| Formula | Symmetry | Case | Theory | Remark | Result |
|---|---|---|---|---|---|
| FrRbK2OCl2 | #107 | - | PET-MAD-S 1.6 (machine-learned potential) | without LO-TO splitting | highest Γ-point phonon frequency 273 cm^-1 |
| YVFe11 | #44 | - | r2SCAN meta-GGA | metallic, and in good metals electrons carry most of the heat | B/G ratio 1.83; longitudinal wave velocity 5.86 km/s; shear sound velocity 3.30 km/s; mean sound speed 3.67 km/s; Debye temperature TD 461 K; minimum lattice thermal conductivity κ_min 1.2 W m⁻¹ K⁻¹ |
| Hf3TaC2N2 | #123 | - | DFT-LDA | - | heat of formation -1.5 eV per atom |
| Ti5Pd4P4 | #87 | - | r2SCAN meta-GGA | - | 16 component of the elastic stiffness tensor in Voigt notation -11.2 GPa |
| lanthanum orthoferrite (LaFeO3) | - | (001) slab, terminated by 2 O over O | r2SCAN+U | - | E_CBM − ESS (lowest unoccupied surface state) 0.14 eV; direction-averaged surface stress (tensile positive) 2.5 N/m |
| Cu2Co3O5 | #160 | - | r2SCAN+U | - | largest local moment 2.32 μ_B; magnetisation μ0M 0.00 T; energy of the lowest non-ferromagnetic order relative to the ferromagnetic state -106 meV per magnetic atom |
| Y4ScRu5 | #123 | - | r2SCAN meta-GGA | - | main component Vzz of the EFG tensor at Sc 1.29 ×10²¹ V/m²; EFG asymmetry parameter η at the Sc site 0.00; unsigned quadrupole coupling constant (QCC) of Sc 6.84 MHz; maximum scandium nuclear quadrupole resonance (NQR) frequency 1.47 MHz |
| AlSiTe | #166 | +4.5% shear strain between [1-100] and [0001] | HSE06 hybrid DFT | - | theoretical direct band gap 1.922 eV |
| In4Al4NAs7 | #160 | - | PET-MAD-S 1.6 (machine-learned potential) | - | lowest q = 0 optical phonon frequency ν_opt (minus sign if imaginary) 26.56 cm^-1 |
| ordered AgAlSe0.5S1.5 | #5 | Mg_Al defect | r2SCAN with HSE06 band edges | - | charge-state transition level (0/-1) referenced to the VBM 0.27 eV; charge-state transition level (0/-1) under the CBM 2.65 eV |
| BaGa3Al4 | P4/mmm | - | r2SCAN meta-GGA | - | Fermi-level density of states 0.18 per eV per atom |
| Cmcm Ta3N5(001) on Pnma Ca2Ge(011) | - | - | r2SCAN+rVV10 | - | work of separation (WoS) 1.99 J/m^2; minimum atom–atom distance between film and substrate 2.27 Å; interface dipole Δ 0.79 eV |
| YCu2InO4 | #164 | - | r2SCAN + spin-orbit coupling | The undoped crystal's own electrons and holes change the coefficient by 10 μV/K or more up to 10¹⁸ per cm³ at 600 K and up to 10¹⁹ at 900 K, and the second set's often at heavier doping and lower temperature too. Those values, of which some even have their sign reversed, hang on the gap, and on giving electrons and holes the same relaxation time. r2SCAN usually makes a gap too narrow. HSE06 gives these bands a gap of 1.89 eV | intrinsic Seebeck coefficient at 600 K with DOS scattering -722 μV/K; intrinsic Seebeck coefficient at 900 K with DOS scattering -486 μV/K |
| Cd2OS | #8 | (30-1) slab, terminated by OS (out of CdO2S2) over 2 Cd, from the bulk band edges | r2SCAN meta-GGA | - | VBM depth below vacuum 6.1 eV |
| AgSbSe3 | #12 | - | r2SCANh | - | D_calc 5.65 g/cm³; E_hull (compound itself excluded from the hull) 76 meV per atom |
| Ta3Ru4Ti | I4/mmm | - | HSE06 hybrid DFT | - | volume per atom 15 Å3/atom |